cubic Ba1 Mo1 Se3 [Pm3̄m, #221] by r2SCAN -> unit-cell volume 128.0 Å³, number of atoms in the cell 5
tetragonal Ag1 Al6 Cu1 [P4/mmm, #123] by PET-OMAD-S (machine-learned potential) -> unit-cell volume (Z = 1) 123.3 Å³
tetragonal Co1 Nb2 [I4/mcm, #140] by r2SCAN+rVV10 -> unit-cell volume 183.2 Å³, number of atoms in the cell 12
cubic hafnium(IV) telluride [Fd3̄m, #227] by PBEsol -> unit-cell volume (48 atoms) 1416 Å³